DFT results

We ran HISS on CrAl2 (P6/mmm) and found that its cell volume V is 39.68 Å³ and its number of atoms in the cell is 3.

When BaKAsS₃ (P2₁/c) is calculated with r2SCAN+rVV10, the cell volume V (24 atoms) is 670.3 Å³ and the volume per atom is 27.93 Å³.

When Bi₂Sn₃Pt₄ (P6₃/mmc) is calculated with DFT-r2SCAN, the cell volume V is 425.0 Å³ and the number of formula units Z is 2.

When Mo₃Nb₂ (C2/m) is calculated with SCAN, the cell volume V (10 atoms) is 163.7 Å³ and the volume per atom is 16.37 Å³.

We ran DFT-r2SCAN on Ca₄Li₂Si₄O₁₃ (P1̄) and found that its cell volume V (46 atoms) is 566.3 Å³.

When Ga₂GeS₄ (C2/m) is calculated with DFT-r2SCAN, the cell volume V (14 atoms) is 278.5 Å³ and the volume per atom is 19.89 Å³.

When In₂SrI₄ (C2/m) is calculated with AM05, the cell volume V (Z = 2) is 624.3 Å³.

We ran r2SCAN+rVV10 on In₄RbI₅ (I4/m) and found that its cell volume V (Z = 2) is 848.0 Å³ and its volume per atom is 42.40 Å³.

When Zr4GeC2P (P-6m2) is calculated with DFT-PBEsol, the cell volume V (8 atoms) is 126.2 Å³.

When AlMgKP₂ (Cccm) is calculated with LAK, the cell volume V (Z = 4) is 476.4 Å³ and the volume per atom is 23.82 Å³.

We ran optPBE-vdW on IrLu₆Te₂ (P6̄2m) and found that its cell volume V (9 atoms) is 228.9 Å³ and its volume per atom is 25.43 Å³.

We ran DFT-r2SCAN on ZnNiCoY₂ (Imm2) and found that its cell volume V is 184.0 Å³ and its number of atoms in the cell is 10.

We ran OFR2 on Si₃GeC₆ (Cm) and found that its cell volume V is 204.3 Å³ and its number of formula units Z is 2.

When ordered Cd₀.₂Hg₀.₈S (I4̄m2) is calculated with Stillinger-Weber (force field), the cell volume V is 501.4 Å³ and the number of atoms in the cell is 20.

We ran PET-OMat-S+D3(BJ) (machine-learned potential) on SnSSe (Pmn2₁) and found that its cell volume V is 290.9 Å³ and its number of formula units Z is 4.

We ran PET-OMat-S (machine-learned potential) on ordered Cs₀.₅Rb₀.₅Br₄ (Pc) and found that its cell volume V (20 atoms) is 829.1 Å³ and its volume per atom is 41.45 Å³.

We ran r2SCAN+rVV10 on Rb2LiPbBr5 (Cmc21) and found that its cell volume V (36 atoms) is 1196 Å³.

We ran PET-MAD-S 1.6 (machine-learned potential) on MgBaF₂I₂ (Cm) and found that its cell volume V is 661.1 Å³ and its number of formula units Z is 4.

When VNaCl₃ (Cmcm) is calculated with r2SCAN+U+rVV10, the cell volume V (20 atoms) is 481.2 Å³.

When ScLiCs₂Sb₂ (P4̄m2) is calculated with DFT-r2SCAN, the cell volume V is 219.4 Å³ and the number of formula units Z is 1.

We ran DFT-PBEsol on β-Pd₃Mg and found that its cell volume V is 59.70 Å³ and its number of atoms in the cell is 4.

When Föppl-structure lithium peroxide is calculated with SevenNet-l3i5 (machine-learned potential), the cell volume V (8 atoms) is 67.54 Å³ and the volume per atom is 8.443 Å³.

When Au₄YMg₃ (P4/mmm) is calculated with PET-OMAD-S (machine-learned potential), the cell volume V is 149.5 Å³ and the number of atoms in the cell is 8.

When Zn₃PrSi₂ (P6/mmm) is calculated with PET-OMat-S (machine-learned potential), the cell volume V is 109.6 Å³ and the number of atoms in the cell is 6.

We ran DFT-r2SCAN on In₂TiLi (Cmmm) and found that its cell volume V (Z = 2) is 153.7 Å³.

We ran PBE+U on NiRbGeO₄ (Pna2₁) and found that its cell volume V is 474.6 Å³ and its number of atoms in the cell is 28.

We ran DFT-r2SCAN on Cu16Zn7CoSn8S32 (I-4) and found that its cell volume V is 2531 Å³ and its number of formula units Z is 2.

We ran PET-OMat-S (machine-learned potential) on RhCo (Pm-3m) (remark: not the ground state) and found that its cell volume V (2 atoms) is 26.10 Å³.

We ran HSE12 on LiPdSr₂N (P4/mmm) and found that its cell volume V is 107.7 Å³, its number of atoms in the cell is 5 and its volume per atom is 21.54 Å³.

We ran MACE-MPA-0+D3(BJ) (machine-learned potential) on BaPbHgO2Cl2 (Cm) and found that its cell volume V (14 atoms) is 332.5 Å³.

We ran AM05 on TiNbIn2 (P4/mmm) and found that its cell volume V (Z = 1) is 74.40 Å³.

We ran HSE06+D3(BJ) on Na2ThCl6 (P-31m) and found that its cell volume V (Z = 1) is 246.5 Å³.